{"compound": "BeLuLa3S7", "space_group": "P6_3", "method": "DFT-r2SCAN", "root-mean-square displacement of La along one axis at 0 K [Å]": 0.039, "root-mean-square displacement of Lu along one axis at 0 K [Å]": 0.033, "root-mean-square displacement of Be along one axis at 0 K [Å]": 0.071, "root-mean-square displacement of S along one axis at 0 K [Å]": 0.052}
{"compound": "PdHgCs2Cl6", "space_group": "I4/mmm", "method": "r2SCAN+rVV10", "root-mean-square displacement of Cs along one axis at 0 K [Å]": 0.053, "root-mean-square displacement of Hg along one axis at 0 K [Å]": 0.040, "root-mean-square displacement of Pd along one axis at 0 K [Å]": 0.041, "root-mean-square displacement of Cl along one axis at 0 K [Å]": 0.068}
{"compound": "CaYCuTe3", "space_group": "P21/m", "method": "r2SCAN+rVV10", "root-mean-square displacement of Ca along one axis at 0 K [Å]": 0.057, "root-mean-square displacement of Y along one axis at 0 K [Å]": 0.042, "root-mean-square displacement of Cu along one axis at 0 K [Å]": 0.057, "root-mean-square displacement of Te along one axis at 0 K [Å]": 0.040}
{"compound": "TbTlTe2", "space_group": "R-3m", "method": "r2SCAN+rVV10", "root-mean-square displacement of Tl along one axis at 0 K [Å]": 0.045, "root-mean-square displacement of Tb along one axis at 0 K [Å]": 0.037, "root-mean-square displacement of Te along one axis at 0 K [Å]": 0.040}
{"compound": "MnBi2Cs4Cl12", "space_group": "R-3m", "method": "r2SCAN+U+rVV10", "root-mean-square displacement of Cs along one axis at 0 K [Å]": 0.054, "root-mean-square displacement of Bi along one axis at 0 K [Å]": 0.037, "root-mean-square displacement of Mn along one axis at 0 K [Å]": 0.049, "root-mean-square displacement of Cl along one axis at 0 K [Å]": 0.071}
{"compound": "Mg(BF4)2 (magnesium tetrafluoroborate)", "space_group": "C2/m", "method": "r2SCAN+rVV10", "root-mean-square displacement of Mg along one axis at 0 K [Å]": 0.053, "root-mean-square displacement of B along one axis at 0 K [Å]": 0.056, "root-mean-square displacement of F along one axis at 0 K [Å]": 0.069}
{"compound": "Y2MgSe4", "space_group": "Fd-3m", "method": "r2SCAN+rVV10", "root-mean-square displacement of Y along one axis at 0 K [Å]": 0.042, "root-mean-square displacement of Mg along one axis at 0 K [Å]": 0.060, "root-mean-square displacement of Se along one axis at 0 K [Å]": 0.044}
{"compound": "AlCuTeS", "space_group": "Cc", "method": "DFT-r2SCAN", "root-mean-square displacement of Cu along one axis at 0 K [Å]": 0.053, "root-mean-square displacement of Al along one axis at 0 K [Å]": 0.053, "root-mean-square displacement of Te along one axis at 0 K [Å]": 0.038, "root-mean-square displacement of S along one axis at 0 K [Å]": 0.050}